Task: estimate the SCAN result for Sn₄S₆TeSe (space group R3m, No. 160) (remark: doubtful: it includes the strain energy of another functional's geometry).
Answer: energy of mixing from Sn2S3Se and Sn2S3Te in the R-3m structure 4.188 meV/atom